Computed values

crystal; symmetry; theory; result
HfPdZn4; P4/mmm; DFT-r2SCAN; "cell volume 91.08 Å³; number of atoms in the cell 6; volume per atom 15.18 Å³"
monoclinic BaHBrCl; No. 6; N12; "volume of the unit cell 212.6 Å³; number of formula units Z 2; volume per atom 26.58 Å³"